tetragonal MoO₂(100)/monoclinic ZrO₂(110); r2SCAN+rVV10 (remark: this method failed a lab check: work of separation); work of separation: 1.32 J m-2
Ni3GaGe3 [R-3]; DFT (r2SCAN); L* value: 78; a*: -1; CIELAB b*: 1; chroma C*: 1